First-principles data

compound	symmetry	method	result
CaAu6Zn2	P6/mmm, No. 191	r²SCAN	Ca 3d partial density of states at the Fermi level per eV per Ca atom 0.33; Au 5d partial density of states at the Fermi level per eV per Au atom 0.083; Zn 3d partial density of states at the Fermi level per eV per Zn atom 0.007
Y10Ge3Te3	P-62m, No. 189	r²SCAN	Y 4d partial density of states at the Fermi level per eV per Y atom 0.75; Ge 4s partial density of states at the Fermi level per eV per Ge atom 0.006; Ge 4p partial density of states at the Fermi level per eV per Ge atom 0.093; Te 5s partial density of states at the Fermi level per eV per Te atom 0.009; Te 5p partial density of states at the Fermi level per eV per Te atom 0.060